First-principles data

When SrRuSi3 in #107 is calculated with DFT-PBE, the cell volume V is 183.8 Å³ and the number of formula units Z is 2.